NiSnF6 (R-3) / r2SCAN+U / magnetic moment: 0.00 μB per formula unit
SrGaO(BO3) (P-6) / r2SCAN / magnetic moment: 0.00 μB per formula unit
FeGaO3 (R32) / PBEsol / magnetic moment: 0.00 μB per formula unit
Mn2PtAl (Pnma) / r2SCAN / magnetic moment: 0.17 μB per formula unit
LaMgSi (P4/nmm) / r2SCAN / magnetic moment: 0.82 μB per formula unit
PdFeOTe (P4/nmm) / HSE06 (remark: other calculations of this phase find no net moment) / magnetic moment: 4.22 μB per formula unit
CaRuAl2 (Cmcm) / r2SCANh / magnetic moment: 0.00 μB per formula unit
Ti3Al5 (Pmmm) / r2SCAN / magnetic moment: 0.00 μB per formula unit